Calculated properties

According to Boltzmann equation in r²SCAN+U, RaBaNi2O6 (P-6m2, #187) (temperature: 300) has a directionally averaged κ_L at room temperature (BTE, r2SCAN+U) of 15.40 W m⁻¹ K⁻¹ and a relative contribution of phonon coherences to the lattice thermal conductivity at room temperature (BTE, r2SCAN+U) of 2 %.